DFT results

Task: estimate the DFT (PBEsol) result for BaRa3 (Pm-3m).
Answer: volume of the conventional unit cell (Z = 1) 252.6 Å³

Task: estimate the DFT (r2SCAN) result for Sn6SiO8 (F-43m).
Answer: volume of the conventional unit cell (Z = 4) 1111 Å³ and volume per atom 18.52 Å³

Q: What does PBE+U give for NiMnPb2O5 (Ima2)?
A: The volume of the conventional unit cell is 515.2 Å³ and the number of atoms in the cell is 36.

Q: What does DFT (r2SCAN) give for Ga4PdCr7 (P4/mmm)?
A: The volume of the conventional unit cell (Z = 1) is 163.6 Å³.

Task: estimate the DFT (PBEsol) result for Nb2TiC2 (Immm).
Answer: volume of the conventional unit cell 126.1 Å³, number of atoms in the cell 10 and volume per atom 12.61 Å³

Q: What does MACE-MPA-0 (machine-learned potential) give for Cu9Ni (P-6m2)?
A: The volume of the conventional unit cell is 119.0 Å³ and the number of formula units Z is 1.

Task: estimate the MS2 result for NbPdGe (P63mc).
Answer: volume of the conventional unit cell (Z = 2) 94.21 Å³ and volume per atom 15.70 Å³

Task: estimate the DFT (r2SCAN) result for Ti3FeMg2N6 (P2/m).
Answer: volume of the conventional unit cell 232.1 Å³ and number of formula units Z 2

Task: estimate the DFT (r2SCAN) result for TiBa2PoO6 (Fm-3m).
Answer: volume of the conventional unit cell (40 atoms) 591.2 Å³

Task: estimate the MACE-MPA-0 (machine-learned potential) result for Ni4Mn4Fe (I4/mmm) (remark: not the ground state).
Answer: volume of the conventional unit cell 207.9 Å³ and number of formula units Z 2

Q: What does DFT (r2SCAN) give for CuAl3 (Pm-3m)?
A: The volume of the conventional unit cell (Z = 1) is 58.66 Å³.

Q: What does PET-OMat-S (machine-learned potential) give for Cu2Mn2GeSb (Pmm2)?
A: The volume of the conventional unit cell is 93.70 Å³, the number of atoms in the cell is 6 and the volume per atom is 15.62 Å³.

Q: What does HSE06+D3(BJ) give for FeS (P4/nmm)?
A: The volume of the conventional unit cell (4 atoms) is 58.88 Å³.

Q: What does r2SCAN+rVV10 give for InSi2Sb (P21)?
A: The volume of the conventional unit cell (Z = 20) is 2198 Å³.

Q: What does rMS-RPBEl give for Ba3ZnO (Pm-3m)?
A: The volume of the conventional unit cell is 167.4 Å³ and the number of formula units Z is 1.

Q: What does DFT (r2SCAN) give for GaSrP (Pnma)?
A: The volume of the conventional unit cell (Z = 4) is 291.2 Å³.

Task: estimate the AM05 result for AlCuPtIr (Pmmm).
Answer: volume of the conventional unit cell 52.98 Å³, number of atoms in the cell 4 and volume per atom 13.24 Å³

Task: estimate the DFT (r2SCAN) result for orthorhombic perovskite magnesium metagermanate.
Answer: volume of the conventional unit cell 183.4 Å³ and number of atoms in the cell 20

Task: estimate the TM result for NbSb (P213).
Answer: volume of the conventional unit cell (Z = 4) 156.5 Å³

Q: What does PET-MAD-S 1.6 (machine-learned potential) give for NbZr3C4 (R-3m)?
A: The volume of the conventional unit cell (hexagonal axes, 24 atoms) is 302.1 Å³.

Q: What does rSCAN give for cristobalite-like germanium diselenide (I-42d)?
A: The volume of the conventional unit cell (Z = 4) is 334.8 Å³.

Task: estimate the DFT (r2SCAN) result for Al7Gd2 (Imma).
Answer: volume of the conventional unit cell (36 atoms) 690.5 Å³ and volume per atom 19.18 Å³

Task: estimate the DFT (r2SCAN) result for NiLi6N3 (Cm).
Answer: volume of the conventional unit cell (20 atoms) 188.0 Å³

Task: estimate the r2SCAN+U result for ThNpO4 (P4/mmm).
Answer: volume of the conventional unit cell 84.18 Å³ and number of formula units Z 1

Task: estimate the GFN1-xTB (tight binding) result for Ga3InN4 (R3m).
Answer: volume of the conventional unit cell (hexagonal axes) 333.0 Å³ and number of formula units Z 3

Task: estimate the PET-MAD-S 1.6 (machine-learned potential) result for CrWO6 (Pmm2) (remark: doubtful: it relaxed to a cell whose proportions differ from the given one's by over 8%).
Answer: volume of the conventional unit cell (Z = 1) 111.8 Å³ and volume per atom 13.97 Å³

Q: What does SevenNet-0 (machine-learned potential) give for GaB2Al3As6 (P31m)?
A: The volume of the conventional unit cell is 240.3 Å³ and the number of formula units Z is 1.

Task: estimate the DFT (r2SCAN) result for Co3Ta3B2P (P-62m).
Answer: volume of the conventional unit cell 102.8 Å³ and number of formula units Z 1

Q: What does DFT (r2SCAN) give for Au2Mn3La (P6/mmm)?
A: The volume of the conventional unit cell (Z = 1) is 120.8 Å³.

Task: estimate the r2SCAN+rVV10 result for Mg5BaSb4 (P-3m1).
Answer: volume of the conventional unit cell 289.8 Å³ and number of formula units Z 1

Task: estimate the HSEsol result for La4Ni3O10 (Cmce).
Answer: volume of the conventional unit cell (68 atoms) 802.4 Å³ and volume per atom 11.80 Å³

Q: What does LAK give for InSmBa2Te5 (Cmc21)?
A: The volume of the conventional unit cell (36 atoms) is 1429 Å³ and the volume per atom is 39.69 Å³.